First-principles data

Task: estimate the HSE06+D3(BJ) result for ordered In0.5Ga0.5I3 [#5] (in the InGaAt6 lattice).
Answer: lowest zone-center optical phonon frequency (negative if imaginary) 43.04 cm⁻¹

Task: estimate the r2SCAN result for the Fe-Ir compound FeIr4 [#166].
Answer: lowest zone-center optical phonon frequency (negative if imaginary) 59.62 cm⁻¹

Task: estimate the PBEsol result for the Sr-Mg-Zn-Al compound SrMgZn2Al2 [#164].
Answer: lowest zone-center optical phonon frequency (negative if imaginary) 68.25 cm⁻¹, phonon resistivity ρph perpendicular to c at T = 300 K 17.84 uOhm cm, phonon contribution to the c-axis resistivity at 300 K 26.82 uOhm cm, electron-phonon coupling constant λ 0.454 and electron mean free path at 300 K 8.371 nm

Q: What does r2SCAN give for Ti2ZnGe (titanium zinc germanide) [#123]?
A: The lowest zone-center optical phonon frequency (negative if imaginary) is 158.9 cm⁻¹.